Simulation summary

- skutterudite CeOs4P12: DFT-LDA conventional cell volume 513.6 Å³, number of atoms in the cell 34
- 8H-SZn: PET-OMat-S (machine-learned potential) cell volume V 323.3 Å³, number of atoms in the cell 16
- tetragonal Al4Cu2MoNb [P-4m2, no. 115]: DFT-LDA cell volume 113.3 Å³, number of atoms in the cell 8, volume per atom 14.16 Å³
- KNbO3 [Pm-3m]: HSEsol cell volume V (5 atoms) 61.90 Å³
- AlCrO3 [R3c]: r²SCAN conventional cell volume (hexagonal axes) 273.6 Å³, number of formula units Z 6
- orthorhombic PtRh2 [Cmcm, no. 63]: GGA-PBEsol unit-cell volume 168.9 Å³, number of formula units Z 4
- Ca4RhAg3 [R-3m]: r²SCAN volume of the unit cell (hexagonal axes) 564.9 Å³, number of atoms in the cell 24
- MnSb2Se5 [Cc]: r2SCAN+rVV10 conventional cell volume (32 atoms) 857.0 Å³, volume per atom 26.78 Å³
- orthorhombic B3FeTa [Cmcm, no. 63]: r²SCAN volume of the conventional unit cell (20 atoms) 175.0 Å³
- monoclinic Mo2V2W3 [C2/m, no. 12]: r²SCAN volume of the unit cell 210.6 Å³, number of formula units Z 2
- Ti [Fddd]: SevenNet-l3i5 (machine-learned potential) (remark: doubtful: it relaxed to a cell whose proportions differ from the given one's by over 8%) unit cell volume 138.6 Å³, number of atoms in the cell 8
- trigonal C7NNb8 [P-3m1, no. 164]: SevenNet-0 (machine-learned potential) conventional cell volume 181.8 Å³, number of atoms in the cell 16